Computed values

r2SCAN meta-GGA gives EuY2F8 (Cm) an electrons per atom (filled shells, Eu 5d) of 0.6, a band centre from the valence band top (filled shells, Eu 5d) of -8.26 eV, an electrons per atom (filled shells, Eu 4f) of 7.0, a band centre from the valence band top (filled shells, Eu 4f) of -0.05 eV, an electrons per atom (filled shells, Y 4d) of 0.9 and a band centre from the valence band top (filled shells, Y 4d) of -8.58 eV.
r2SCAN+rVV10 gives Hg2GePo4 (I-4) an electrons per atom (filled shells, Hg 5d) of 10, a band centre from the Fermi level (filled shells, Hg 5d) of -7.13 eV, an electrons per atom (filled shells, Ge 4s) of 1.5, a band centre from the Fermi level (filled shells, Ge 4s) of -8.99 eV, an electrons per atom (filled shells, Ge 4p) of 2.5 and a band centre from the Fermi level (filled shells, Ge 4p) of -4.06 eV.
r2SCAN+U gives Li4FeSbO6 (C2) an electrons per atom (filled shells, Fe 3d) of 5.7, a band centre from the valence band top (filled shells, Fe 3d) of -5.57 eV, an electrons per atom (filled shells, Sb 5s) of 0.7, a band centre from the valence band top (filled shells, Sb 5s) of -7.86 eV, an electrons per atom (filled shells, Sb 5p) of 1.1 and a band centre from the valence band top (filled shells, Sb 5p) of -4.66 eV.
r2SCAN meta-GGA predicts that Ta3Fe5B2 (P4/mbm) has an electrons per atom (filled shells, Ta 5d) of 4.0, a band centre from the Fermi level (filled shells, Ta 5d) of -3.10 eV, an electrons per atom (filled shells, Fe 3d) of 6.9, a band centre from the Fermi level (filled shells, Fe 3d) of -2.25 eV, an electrons per atom (filled shells, B 2p) of 2.7 and a band centre from the Fermi level (filled shells, B 2p) of -4.41 eV.
r2SCAN meta-GGA predicts that Cu2MgSi4O12 (P-1) has an electrons per atom (filled shells, Cu 3d) of 9.0, a band centre from the valence band top (filled shells, Cu 3d) of -2.57 eV, an electrons per atom (filled shells, Si 3p) of 0.9, a band centre from the valence band top (filled shells, Si 3p) of -4.63 eV, an electrons per atom (filled shells, O 2p) of 5.1 and a band centre from the valence band top (filled shells, O 2p) of -2.87 eV.
r2SCAN+U+rVV10 predicts that KCu2CrCl8 (P-1) has an electrons per atom (filled shells, K 3p) of 6.0, a band centre from the valence band top (filled shells, K 3p) of -11.87 eV, an electrons per atom (filled shells, Cu 3d) of 9.3, a band centre from the valence band top (filled shells, Cu 3d) of -3.42 eV, an electrons per atom (filled shells, Cr 3d) of 4.5 and a band centre from the valence band top (filled shells, Cr 3d) of -2.02 eV.
r2SCAN meta-GGA predicts that SrAl2Ge2O8 (C2/c) has an electrons per atom (filled shells, O 2p) of 5.2 and a band centre from the valence band top (filled shells, O 2p) of -1.91 eV.
r2SCAN meta-GGA gives inverse Heusler Mn2RhGa an electrons per atom (filled shells, Mn 3d) of 5.6, a band centre from the Fermi level (filled shells, Mn 3d) of -3.26 eV, an electrons per atom (filled shells, Rh 4d) of 8.5, a band centre from the Fermi level (filled shells, Rh 4d) of -2.88 eV, an electrons per atom (filled shells, Ga 4s) of 1.3 and a band centre from the Fermi level (filled shells, Ga 4s) of -7.46 eV.